Computed values

## NbRh2Al3 (P4/mmm)
r²SCAN-L results
cell volume V (6 atoms): 86.51 Å³

## cesium potassium thallium oxide (Cs₂K₃TlO₄) (No. 11)
r2SCAN meta-GGA results
unit-cell volume: 459.8 Å³
number of formula units Z: 2

## intermetallic TiPd₂ (No. 139)
DFT (PBEsol) results
cell volume: 89.46 Å³
number of formula units Z: 2

## lead zinc telluride (PbZnTe₂) (No. 166)
DFT (PBEsol) results
volume of the unit cell (hexagonal axes, Z = 3): 329.2 Å³

## intermetallic Ti₂Ga₅ (No. 127)
r2SCAN meta-GGA results
conventional cell volume: 229.7 Å³
number of formula units Z: 2

## yttrium silver titanium sulfide (YAgTiS₄) (No. 74)
PET-OMAD-S+D3(BJ) (machine-learned potential) results
cell volume (28 atoms): 572.3 Å³

## intermetallic Mn₅PtPdNi₃ (No. 38)
r2SCAN meta-GGA results
volume of the conventional unit cell: 271.1 Å³
number of atoms in the cell: 20

## ZnIn2PbO6 (P-6m2)
SevenNet-l3i5 (machine-learned potential) results
unit cell volume (10 atoms): 136.3 Å³

## bismuth aluminum telluride (BiAlTe) (No. 156)
r²SCAN+D4 results
unit-cell volume (6 atoms): 208.3 Å³

## cobalt nickel silicide (Co₃Ni₅Si₈) (No. 6)
DFT (PBE) results
unit cell volume: 192.4 Å³
number of formula units Z: 1

## cesium rubidium magnesium iodide (CsRb₂MgI₅) (No. 71)
r²SCAN+D3(BJ)-ATM results
unit cell volume: 825.3 Å³
number of atoms in the cell: 18

## strontium orthogermanate (No. 14)
r2SCAN meta-GGA results
volume of the unit cell: 419.5 Å³
number of formula units Z: 4

## vanadium molybdenum boride (VMoB₃) (No. 63)
r2SCAN meta-GGA results
unit cell volume: 176.0 Å³
number of formula units Z: 4

## 2H-molybdenum(IV) telluride
r²SCAN+rVV10 results
cell volume: 154.1 Å³
number of atoms in the cell: 6

## TiZrSnS2Se4 (Cm)
r²SCAN+D3(BJ) results
cell volume V: 429.4 Å³
number of atoms in the cell: 18
volume per atom: 23.85 Å³

## calcite-type GaBO3 (R-3c)
DFT (PBEsol) results
volume of the unit cell (hexagonal axes, Z = 6): 258.9 Å³

## silver lead iodide (AgPbI₃) (No. 63)
MACE-MPA-0 (machine-learned potential) results
conventional cell volume (20 atoms): 751.1 Å³

## tungsten monophosphide (No. 194)
r2SCAN meta-GGA results
conventional cell volume: 57.76 Å³
number of formula units Z: 2

## intermetallic Hf₂TcFe₃ (No. 194)
r2SCAN meta-GGA results
unit cell volume: 179.8 Å³
number of atoms in the cell: 12

## cesium potassium silver fluoride (Cs₃KAg₄F₁₂) (No. 89)
SevenNet-l3i5 (machine-learned potential) results
cell volume: 362.5 Å³
number of atoms in the cell: 20

## intermetallic SrAg₃Bi₂ (No. 12)
r²SCAN+rVV10 results
unit-cell volume: 602.9 Å³
number of formula units Z: 4
volume per atom: 25.12 Å³

## RbMgAlSb2 (C2/m)
r²SCAN+rVV10 results
unit cell volume: 644.2 Å³
number of atoms in the cell: 20
volume per atom: 32.21 Å³

## lithium thallium ruthenium oxide (Li₄TlRuO₆) (No. 5)
r2SCAN meta-GGA results
cell volume: 245.5 Å³
number of atoms in the cell: 24

## zinc pyroarsenate (No. 12)
DFT (PBE) results
cell volume V: 275.1 Å³
number of atoms in the cell: 22
volume per atom: 12.50 Å³